Simulation summary

| formula | space group | case | method | remark | result |
|---|---|---|---|---|---|
| CdAl₂Te₄ | P4̄2m | - | r2SCAN | - | Voigt–Reuss–Hill shear modulus 17.42 GPa; Young's modulus (Voigt–Reuss–Hill average) 44.66 GPa; elastic tensor component C11 51.78 GPa; elastic tensor component C12 35.00 GPa; elastic tensor component C13 22.77 GPa |
| TiNiPb | F4̄3m | in the unit cell of TiPtPb | PET-OMat-S+D3(BJ) (machine-learned potential) | - | Voigt–Reuss–Hill shear modulus 40.08 GPa; Young's modulus (Voigt–Reuss–Hill average) 98.22 GPa; elastic tensor component C11 117.3 GPa; elastic tensor component C12 30.74 GPa; elastic tensor component C44 38.06 GPa; polycrystalline Poisson's ratio ν (Hill average) 0.225 |
| MoWBC2 | Imm2 | 1 + 1 superlattice | PET-MAD-S 1.6 (machine-learned potential) | - | Voigt–Reuss–Hill shear modulus 133.1 GPa; Young's modulus (Voigt–Reuss–Hill average) 350.4 GPa; largest normal-mode wavenumber at the simulation cell's Brillouin-zone center 800.9 cm-1; polycrystalline Poisson's ratio ν (Hill average) 0.316; longitudinal sound velocity vl (polycrystalline) 6.612 km s⁻¹; speed of sound (shear waves, polycrystal) 3.427 km s⁻¹ |
| AgMn₂GaTe₄ | I4̄2m | - | MACE-MPA-0 (machine-learned potential) | not the ground state | Voigt–Reuss–Hill shear modulus 12.96 GPa; Young's modulus (Voigt–Reuss–Hill average) 34.95 GPa; elastic tensor component C11 48.93 GPa; elastic tensor component C12 33.19 GPa; elastic tensor component C13 33.33 GPa; elastic tensor component C33 48.26 GPa |
| In₂PAs | P3m1 | - | LDA | - | Voigt–Reuss–Hill shear modulus 30.59 GPa; Young's modulus (Voigt–Reuss–Hill average) 79.43 GPa; elastic tensor component C11 110.6 GPa; elastic tensor component C12 49.25 GPa; elastic tensor component C13 35.96 GPa; elastic tensor component C33 127.8 GPa |
| La₂CoAg₃Si₄ | C222 | - | SevenNet-0 (machine-learned potential) | not the ground state | Voigt–Reuss–Hill shear modulus 33.32 GPa; Young's modulus (Voigt–Reuss–Hill average) 89.70 GPa; largest normal-mode wavenumber at the simulation cell's Brillouin-zone center 376.2 cm-1; mixing energy relative to LaAg₂Si₂ and LaCo₂Si₂ in the I4/mmm structure 48.35 meV per atom; polycrystalline Poisson's ratio ν (Hill average) 0.346; longitudinal sound velocity vl (polycrystalline) 4.591 km s⁻¹ |
| Xe | P6₃/mmc | - | rev-vdW-DF2 | - | Voigt–Reuss–Hill shear modulus 1.97 GPa; Young's modulus (Voigt–Reuss–Hill average) 4.91 GPa; elastic tensor component C11 6.01 GPa; elastic tensor component C12 2.35 GPa; elastic tensor component C13 1.28 GPa; elastic tensor component C33 7.25 GPa |
| Mo2V2FeCoGa2 | P-4m2 | - | PET-OMat-S (machine-learned potential) | - | Voigt–Reuss–Hill shear modulus 52.72 GPa; Young's modulus (Voigt–Reuss–Hill average) 143.6 GPa; elastic tensor component C11 263.4 GPa; elastic tensor component C12 102.7 GPa; elastic tensor component C13 154.0 GPa; elastic tensor component C33 211.5 GPa |